DFT results

AlCaPdSi2 [I-4m2]
functional: HSE06
ΔE_f: -0.68 eV atom⁻¹

HfPtGa6 [R-3m]
functional: r2SCAN
ΔE_f: -0.34 eV atom⁻¹

CoNiRh8 [P2/m]
functional: r2SCAN
remark: doubtful
ΔE_f: 0.02 eV atom⁻¹

Al3Ni4Sc2 [Cmce]
functional: r2SCAN
ΔE_f: -0.59 eV atom⁻¹

InS [Fm-3m]
functional: RPA@r²SCAN
ΔE_f: -0.58 eV atom⁻¹
measured: InS (Pnnm): formation enthalpy -33 kcal/mol, or -0.716 eV/atom (298 K)

CuHfS4Sc [Imma]
functional: r2SCAN
ΔE_f: -1.66 eV atom⁻¹

ThSi2-type BaGe2 [I41/amd]
functional: r²SCAN-L
ΔE_f: -0.56 eV atom⁻¹

La2PtSr [R3m]
functional: r2SCAN
ΔE_f: -0.63 eV atom⁻¹